Calculated properties

Formula, Symmetry, Functional, Result
Ti3CuGa3, #12, DFT (r2SCAN), number of 4p electrons per gallium atom in filled states 2.5; mean energy of the filled gallium 4p states measured from the Fermi level -3.21 eV
V5MoCr4, #123, DFT (r2SCAN), number of 3d electrons per vanadium atom in filled states 3.9; mean energy of the filled vanadium 3d states measured from the Fermi level -1.57 eV; number of 4d electrons per molybdenum atom in filled states 5.4; mean energy of the filled molybdenum 4d states measured from the Fermi level -2.25 eV; number of 3d electrons per chromium atom in filled states 5.2; mean energy of the filled chromium 3d states measured from the Fermi level -1.60 eV
Sr3(PO4)2, #64, DFT (r2SCAN), number of 3p electrons per phosphorus atom in filled states 1.0; mean energy of the filled phosphorus 3p states measured from the valence band edge -4.69 eV; number of 2p electrons per oxygen atom in filled states 5.1; mean energy of the filled oxygen 2p states measured from the valence band edge -2.40 eV
Ti2WRh9, #160, DFT (r2SCAN), number of 3d electrons per titanium atom in filled states 2.7; mean energy of the filled titanium 3d states measured from the Fermi level -2.34 eV; number of 5d electrons per tungsten atom in filled states 4.8; mean energy of the filled tungsten 5d states measured from the Fermi level -3.27 eV; number of 4d electrons per rhodium atom in filled states 8.2; mean energy of the filled rhodium 4d states measured from the Fermi level -3.02 eV
LiPr(SO4)2, #14, DFT (r2SCAN), number of 5d electrons per praseodymium atom in filled states 1.1; mean energy of the filled praseodymium 5d states measured from the valence band edge -4.13 eV; number of 3p electrons per sulfur atom in filled states 1.2; mean energy of the filled sulfur 3p states measured from the valence band edge -6.13 eV; number of 2p electrons per oxygen atom in filled states 4.9; mean energy of the filled oxygen 2p states measured from the valence band edge -2.80 eV
SrSn2Bi2, #11, r²SCAN+rVV10, number of 5s electrons per tin atom in filled states 1.6; mean energy of the filled tin 5s states measured from the Fermi level -6.83 eV; number of 5p electrons per tin atom in filled states 2.5; number of 6s electrons per bismuth atom in filled states 1.9; mean energy of the filled bismuth 6s states measured from the Fermi level -10.91 eV; number of 6p electrons per bismuth atom in filled states 3.6
Hg2NbCl5, #107, r²SCAN+rVV10, number of 5d electrons per mercury atom in filled states 10; mean energy of the filled mercury 5d states measured from the Fermi level -6.35 eV; number of 4d electrons per niobium atom in filled states 3.5; number of 3p electrons per chlorine atom in filled states 5.3; mean energy of the filled chlorine 3p states measured from the Fermi level -4.49 eV
Mg2Ag5Ga2, C2/c, DFT (r2SCAN), number of 4d electrons per silver atom in filled states 9.8; mean energy of the filled silver 4d states measured from the Fermi level -5.27 eV; number of 4s electrons per gallium atom in filled states 1.5; mean energy of the filled gallium 4s states measured from the Fermi level -6.44 eV; number of 4p electrons per gallium atom in filled states 2.9; mean energy of the filled gallium 4p states measured from the Fermi level -3.21 eV
double perovskite Ba2ErNbO6, -, DFT (r2SCAN), number of 5p electrons per barium atom in filled states 5.9; mean energy of the filled barium 5p states measured from the valence band edge -10.73 eV; number of 5d electrons per erbium atom in filled states 1.3; mean energy of the filled erbium 5d states measured from the valence band edge -2.41 eV; number of 4d electrons per niobium atom in filled states 2.6; mean energy of the filled niobium 4d states measured from the valence band edge -3.22 eV
RbTlHfSe3, #11, r²SCAN+rVV10, number of 4p electrons per rubidium atom in filled states 6.0; mean energy of the filled rubidium 4p states measured from the valence band edge -11.32 eV; number of 6s electrons per thallium atom in filled states 1.8; mean energy of the filled thallium 6s states measured from the valence band edge -4.49 eV; number of 6p electrons per thallium atom in filled states 1.1; number of 5d electrons per hafnium atom in filled states 2.6